Formula & Space group & Functional & Hole effective mass (harmonic mean over directions) [mₑ] & Maximum zone-centre phonon frequency ω_max of the modelled cell [cm⁻¹] & Enthalpy of mixing ΔH_mix from the R3m end members HfTeHI and HfSeHI [meV atom⁻¹] \\
\hline
Hf3Te2SeH3I3 & Cm & r2SCAN+D3(BJ) & 0.641 & 1022 & 1.355 \\